Calculated properties

With r2SCAN+rVV10, we obtain for Ba8P5I (I-4) a per-atom electron population of the occupied Ba(5p) states of 6.0, an occupied Ba 5p band center relative to the valence band maximum of -13.06 eV, a per-atom electron population of the occupied P(3p) states of 5.0, an occupied P 3p band center relative to the valence band maximum of -0.76 eV, a per-atom electron population of the occupied I(5p) states of 5.7 and an occupied I 5p band center relative to the valence band maximum of -4.33 eV.
Calculations on Cs3K3H4F2 (C2) with r2SCAN meta-GGA (remark: doubtful) yield a m_e* of 0.81 m_e.
With HSE06 hybrid DFT, we obtain for MnPaCl6 (P-31m) a size of the largest magnetic moment inside any manganese atomic sphere of 4.49 μB and a size of the largest magnetic moment inside any protactinium atomic sphere of 0.89 μB.
Calculations on ZrNiGa intermetallic (P-62m) with r2SCAN meta-GGA yield a heat of formation of -0.7 eV atom⁻¹.
With r2SCAN+rVV10 with HSE06 band edges, we obtain for KMgF3 (110) on top of CoAl2O4 (110), fit 2 a valence band offset (KMgF3 relative to CoAl2O4) of -4.55 eV and a conduction band offset (KMgF3 relative to CoAl2O4) of 0.159 eV.
With r2SCAN meta-GGA, we obtain for In3Ta3O6(BO3)2 (P-62m) a n (E ⊥ c) of 2.300 and a n_c of 2.354.
Calculations on R-3m YOF(0001) on I-42d CuPN2(110) with r2SCAN+rVV10 yield a work of separation (WoS) of 0.668 J m⁻², a smallest cross-interface atomic separation of 1.67 Å and an interfacial dipole of -0.995 eV.
Calculations on the (100) face of Sn2Se3S (P-1) (terminated by 3 Se, with S beneath, from the bulk band edges) with HSE06 hybrid DFT yield a surface ionization potential (IP) of 6.6 eV.
With r2SCAN + SOC, we obtain for β′-MoO3 (P21/c) a magnitude of the valence-band spin splitting of 0.00 meV, a linear-in-k valence-band spin-splitting parameter of 0.00 eV Å, a spin-orbit-induced spin splitting in the conduction band of 0.00 meV and a conduction-band spin-splitting coefficient α of 0.00 eV Å.
Calculations on ScW6Mo5 (Immm) with r2SCAN meta-GGA yield a real part ε_1 of the complex permittivity for 633 nm light of -1.3 and an imaginary part of the dielectric function at 633 nm of 26.
With r2SCAN meta-GGA, we obtain for the cadmium oxide CdO (I4/mcm) a square root of the per-axis mean-square displacement (MSD) of Cd at 298 K of 0.097 Å and a square root of the per-axis mean-square displacement (MSD) of O at 298 K of 0.099 Å.
With r2SCAN meta-GGA, we obtain for the hafnium selenide HfSe3 (Cmcm) (remark: doubtful: it includes the strain energy of another functional's geometry) a heat of formation of -1.2 eV atom⁻¹.